First-principles data

YRu2SiP [I4mm] (on the lattice of YFe2SiP) was studied in DFT-HSE06, where its lowest optical phonon at the zone centre (negative if imaginary) equals 188.7 cm⁻¹.
Ba4GeP [P4/mmm] (+1.8% shear strain between [110] and [001]) was studied in HISS, where its lowest optical phonon at the zone centre (negative if imaginary) equals 34.07 cm⁻¹.
Within WC, TiZnPb2 [P4/mmm] is found to have a lowest optical phonon at the zone centre (negative if imaginary) of -36.72 cm⁻¹.
Within DFT-r2SCAN, Rb2MgGeTe4 [I-42m] ((100) biaxial strain, ε = -0.8%) is found to have a lowest optical phonon at the zone centre (negative if imaginary) of 47.72 cm⁻¹.
Within HSE06+D3(BJ), In3GaSe3S [R3m] (under +1.5% shear between [1-100] and [0001]) is found to have a lowest optical phonon at the zone centre (negative if imaginary) of 19.71 cm⁻¹.
Within DFT-PBEsol, orthorhombic CsPbBr3 [Pnma] is found to have a lowest optical phonon at the zone centre (negative if imaginary) of 18.68 cm⁻¹.
Within DFT-PBEsol, Li4BaSb2 [R-3m] is found to have a lowest optical phonon at the zone centre (negative if imaginary) of 61.47 cm⁻¹.
Sr4NBiO [I4mm] was studied in DFT-PBEsol, where its lowest optical phonon at the zone centre (negative if imaginary) equals -125.2 cm⁻¹.
Within Stillinger-Weber (force field), Cd3Hg2S2Te3 [Imm2] is found to have a lowest optical phonon at the zone centre (negative if imaginary) of 40.30 cm⁻¹.
K2Cd2F4BrCl [I4mm] was studied in SevenNet-0 (machine-learned potential), where its lowest optical phonon at the zone centre (negative if imaginary) equals 48.71 cm⁻¹.
Within DFT-HSE06, Ga2Al3P2Sb3 [R3m] (pressure: 1.5 GPa) is found to have a lowest optical phonon at the zone centre (negative if imaginary) of 38.50 cm⁻¹.
Ti4CN3 [Pmmm] was studied in PET-OMat-S (machine-learned potential), where its lowest optical phonon at the zone centre (negative if imaginary) equals 160.1 cm⁻¹.
TaP [I41md] (-2.4% uniaxial deformation along [110], cell otherwise fixed) was studied in DFT-r2SCAN, where its lowest optical phonon at the zone centre (negative if imaginary) equals 144.8 cm⁻¹.
ZrGe5N8 [R-3m] was studied in DFT-r2SCAN, where its lowest optical phonon at the zone centre (negative if imaginary) equals 86.08 cm⁻¹, its mean lattice thermal conductivity at 300 K equals 9.665 W/(m K), its lattice thermal conductivity across the c axis at 300 K equals 9.196 W/(m K) and its mean lattice thermal conductivity at 300 K with a single isotope of each element equals 9.903 W/(m K).
Within r2SCAN+D3(BJ), MoBr6 [P-31m] (pressure: 1.5 GPa) is found to have a lowest optical phonon at the zone centre (negative if imaginary) of 59.29 cm⁻¹.
Within MACE-MPA-0 (machine-learned potential), Zr2Au3 [P4/nmm] is found to have a lowest optical phonon at the zone centre (negative if imaginary) of 41.79 cm⁻¹.